Formula; Space group; Functional; Magnetic moment per formula unit [μB]
AgTlF₄; I4̄m2; r2SCAN+rVV10; 0.00
half-Heusler titanium cobalt antimonide; -; DFT (PBE); 0.00